Calculated properties

Sr2Ag5Zn4 (space group Fmmm) by r²SCAN -> energy of formation -0.20 eV per atom
Ni2WO5 (space group P-1) by r2SCAN+U -> energy of formation -1.72 eV per atom
tetragonal PdTaV (space group P4mm), superlattice with a 1 + 1 repeat by AM05 (remark: doubtful: it includes the strain energy of another functional's geometry) -> energy of formation -0.20 eV per atom
cubic Ge<sub>3</sub>Y (space group Pm-3m) by HSE06 -> energy of formation -0.37 eV per atom